rigid-ion Morse (force field) run on α-quartz SiO2 finished: cell volume = 114.1 Å³, number of atoms in the cell = 9
DFT-LDA run on ordered ReS1.5Se0.5 (Pm, monoclinic) finished: cell volume V = 106.3 Å³, number of atoms in the cell = 6